DFT results

- V₂O₃F (space group Cmcm): r²SCAN+U magnetic moment per formula unit 0.00 μB
- Ni2SiO4 (space group Fd-3m): DFT (PBEsol) (remark: other calculations of this phase find no net moment) total magnetic moment 4.00 μB per formula unit
- IrFe₃ (space group P2/m): r2SCAN meta-GGA net magnetic moment 9.53 μB/formula unit
- PdFeO₂ (space group R3̄m): r²SCAN+U magnetic moment 0.00 μB/formula unit
- α-BFO: DFT (PBE) (remark: not the ground state) total magnetic moment 3.90 μB per formula unit
- SnZrRh₂ (space group I4/mmm): r2SCAN meta-GGA magnetic moment 0.00 μB per formula unit
- IrZrSr₂O₆ (space group C2/m): MS-B86bl (remark: another spin order may be lower) magnetic moment 0.99 μB per formula unit
- rock-salt SrO (space group Fm-3m): DFT (PBE) magnetic moment per formula unit 0.00 μB
- Zn₂Pt₂Cr (space group I4mm): DFT (PBE) magnetic moment 0.00 μB per formula unit
- RuTi₂O₆ (space group I4₁/amd): r2SCAN meta-GGA total magnetic moment 0.00 μB per formula unit
- ThK₂As₂ (space group P3̄m1): DFT (PBE) magnetic moment 0.00 μB/formula unit
- Bi₃SmO₆ (space group R3): r2SCAN meta-GGA (remark: 4f moments left out) net moment per formula unit 0.00 μB
- Sn₃GaNa (space group Pnma): HSE06+D3 magnetic moment per formula unit 0.00 μB
- CuNi₆Co (space group P4/mmm): r2SCAN meta-GGA (remark: other calculations of this phase find no net moment) magnetic moment 5.75 μB per formula unit
- A-type dysprosia: r2SCAN meta-GGA (remark: 4f moments left out) magnetic moment per formula unit 0.00 μB
- Au₂Sr₃O₄ (space group P4̄2₁c): r2SCAN meta-GGA total magnetic moment 0.00 μB/formula unit